Computed values

compound & space group & theory & theoretical minimum direct energy gap [eV] \\
\hline
RbPu2Cl7 & No. 65 & HSE06 hybrid DFT & 3.47 \\